DFT results

MnAuCl$_{4}$ [C2/c] / r2SCAN+U+rVV10 shifted to the HSE06 gap / n(589 nm) at 42° from the a axis: 1.10 / n$_{b}$(589 nm): 1.00 / principal refractive index at 589 nm (axis inclined 47° to c): 2.23
Cs$_{3}$Tb$_{3}$PuS$_{8}$ [R-3m] / r2SCAN+rVV10 shifted to the HSE06 gap / n(E ⊥ c) at 589 nm: 2.47 / n$_{c}$(589 nm): 2.13
NaFe$_{3}$(SO$_{4}$)$_{2}$(OH)$_{6}$ [C2] / r2SCAN+U shifted to the HSE06 gap / n(589 nm) at 21° from the a axis: 1.75 / principal refractive index at 589 nm (axis inclined 52° to c): 1.82 / n$_{b}$(589 nm): 1.83; vs expt.: NaFe3(SO4)2(OH)6 (natrojarosite, R-3m): refractive index = 1.832 (at 589 nm, in the basal plane)
CaAg$_{6}$Cl$_{8}$ [P-3] / r2SCAN+rVV10 shifted to the HSE06 gap / n(E ⊥ c) at 589 nm: 2.05 / n$_{c}$(589 nm): 1.97
Ca$_{3}$USc$_{2}$P$_{6}$ [C2/m] / r2SCAN shifted to the HSE06 gap+SOC / principal refractive index at 589 nm (axis inclined 30° to c): 3.89 / n$_{b}$(589 nm): 4.14 / n(589 nm) at 11° from the a axis: 4.33
TlBa2O3Br [P4/nmm] / r2SCAN shifted to the HSE06 gap / n(E ⊥ c) at 589 nm: 2.29 / n$_{c}$(589 nm): 2.27
Lu$_{4}$O$_{4}$Se$_{3}$ [Amm2] / r2SCAN shifted to the HSE06 gap / n (E ∥ a, λ = 589 nm): 5.42 / n$_{b}$(589 nm): 2.46 / n$_{c}$(589 nm): 2.32
KHBr [C2/m] / r2SCAN+rVV10 shifted to the HSE06 gap / principal refractive index at 589 nm (axis inclined 46° to c): 1.55 / n$_{b}$(589 nm): 1.55 / n(589 nm) at 44° from the a axis: 1.58
C$_{4}$H$_{6}$LiN$_{3}$O$_{6}$ [P-1] / r2SCAN+rVV10 shifted to the HSE06 gap / refractive index n at 44° from [010] (λ = 589 nm): 1.45 / principal refractive index at 589 nm (axis inclined 41° to c): 1.80 / refractive index n at 46° from [010] (λ = 589 nm): 1.85
C$_{8}$H$_{12}$O$_{4}$S [P2$_{1}$] / r2SCAN+rVV10 shifted to the HSE06 gap / n$_{b}$(589 nm): 1.61 / n$_{c}$(589 nm): 1.63 / n(589 nm) for E ⊥ bc: 1.71
Tl$_{3}$Bi$_{3}$PaSe$_{8}$ [R-3m] / r2SCAN+rVV10 shifted to the HSE06 gap / n(E ⊥ c) at 589 nm: 3.86 / n$_{c}$(589 nm): 3.90
BaIn2Se2S2 [Cccm] / r2SCAN+rVV10 shifted to the HSE06 gap / n (E ∥ a, λ = 589 nm): 2.60 / n$_{b}$(589 nm): 2.35 / n$_{c}$(589 nm): 2.47
BaCaTe$_{4}$ [P4/nbm] / r2SCAN+rVV10 shifted to the HSE06 gap / n(E ⊥ c) at 589 nm: 4.19 / n$_{c}$(589 nm): 2.88
Ag$_{2}$CdGeTe$_{4}$ [I-4] / r2SCAN+rVV10 shifted to the HSE06 gap / n(E ⊥ c) at 589 nm: 2.79 / n$_{c}$(589 nm): 2.67
AgF₆InK [C2] / r2SCAN shifted to the HSE06 gap / principal refractive index at 589 nm (axis inclined 36° to c): 1.42 / n(589 nm) at 38° from the a axis: 1.52 / n$_{b}$(589 nm): 1.56
Ac$_{6}$WO$_{12}$ [R-3] / r2SCAN shifted to the HSE06 gap / n(E ⊥ c) at 589 nm: 2.07 / n$_{c}$(589 nm): 2.03
RbAgPuSe3 [Cmcm] / r2SCAN+rVV10 shifted to the HSE06 gap / n (E ∥ a, λ = 589 nm): 2.50 / n$_{b}$(589 nm): 2.56 / n$_{c}$(589 nm): 2.04
Tl$_{2}$SeBr$_{6}$ [I4/m] / r2SCAN+rVV10 shifted to the HSE06 gap / n(E ⊥ c) at 589 nm: 2.93 / n$_{c}$(589 nm): 2.92
Pb$_{2}$HgO$_{2}$BrCl [Cm] / r2SCAN shifted to the HSE06 gap / refractive index at 589 nm nearly normal to the ab plane: 2.27 / n$_{b}$(589 nm): 2.33 / n(589 nm) at 3° from the a axis: 2.38
Ni(NH$_{2}$SO$_{3}$)$_{2}$·4H$_{2}$O [P-1] / r2SCAN+U+rVV10 shifted to the HSE06 gap / n(589 nm) at 28° from the a axis: 1.56 / refractive index n at 23° from [010] (λ = 589 nm): 1.59 / principal refractive index at 589 nm (axis inclined 19° to c): 1.60
RbMnCr2O8 [P-1] / r2SCAN+U shifted to the HSE06 gap / principal refractive index at 589 nm (axis inclined 32° to c): 2.12 / n(589 nm) at 28° from the a axis: 2.16 / principal refractive index at 589 nm approximately along b*: 2.28
C8H8N2S2 [P21/c] / r2SCAN+rVV10 shifted to the HSE06 gap / n(589 nm) at 21° from the a axis: 1.72 / n$_{b}$(589 nm): 2.18 / principal refractive index at 589 nm (axis inclined 14° to c): 2.26
PbZr$_{3}$O$_{7}$ [P2$_{1}$/m] / r2SCAN shifted to the HSE06 gap / refractive index at 589 nm nearly normal to the ab plane: 2.13 / n$_{b}$(589 nm): 2.13 / n(589 nm) at 4° from the a axis: 2.15
CaUGe$_{2}$O$_{7}$ [C2] / r2SCAN+U shifted to the HSE06 gap / principal refractive index at 589 nm (axis inclined 7° to c): 1.80 / 589 nm index of refraction with vibration direction approximately normal to (100): 1.82 / n$_{b}$(589 nm): 1.83
CdF₆Li₂Mn [R3] / r2SCAN+U shifted to the HSE06 gap / n(E ⊥ c) at 589 nm: 1.51 / n$_{c}$(589 nm): 1.50
Er2Ge2O7 [P41212] / r2SCAN shifted to the HSE06 gap / n(E ⊥ c) at 589 nm: 1.84 / n$_{c}$(589 nm): 1.82; vs expt.: Er2Ge2O7 (α): refractive index = 1.89
C$_{8}$H$_{9}$NO$_{3}$ [P-1] / r2SCAN+rVV10 shifted to the HSE06 gap / refractive index n at 52° from [010] (λ = 589 nm): 1.53 / refractive index n at 42° from [010] (λ = 589 nm): 1.91 / n(589 nm) at 32° from the a axis: 2.10
CsTl$_{2}$SrCl$_{5}$ [Immm] / r2SCAN shifted to the HSE06 gap+SOC / n (E ∥ a, λ = 589 nm): 1.79 / n$_{b}$(589 nm): 1.81 / n$_{c}$(589 nm): 1.87
Zr2ON2 [C2] / r2SCAN shifted to the HSE06 gap / principal refractive index at 589 nm (axis inclined 35° to c): 2.67 / n$_{b}$(589 nm): 2.81 / n(589 nm) at 16° from the a axis: 2.84
RbCeCl5 [C2/c] / r2SCAN+rVV10 shifted to the HSE06 gap / principal refractive index at 589 nm (axis inclined 12° to c): 1.81 / n$_{b}$(589 nm): 1.98 / n(589 nm) at 37° from the a axis: 1.98
C$_{10}$H$_{16}$N$_{6}$O$_{6}$ [P2$_{1}$/c] / r2SCAN+rVV10 shifted to the HSE06 gap / n(589 nm) at 20° from the a axis: 1.53 / n$_{b}$(589 nm): 1.71 / principal refractive index at 589 nm (axis inclined 45° to c): 1.79
Li$_{2}$Mn$_{3}$F$_{8}$ [P-1] / r2SCAN+U shifted to the HSE06 gap / principal refractive index at 589 nm (axis inclined 53° to c): 1.48 / principal refractive index at 589 nm (axis inclined 39° to c): 1.48 / n(589 nm) at 23° from the a axis: 1.49